{"compound": "Cs4NiSn4", "space_group": "C2/c", "method": "r2SCAN", "unit cell volume [Å³]": 1500, "number of atoms in the cell": 36}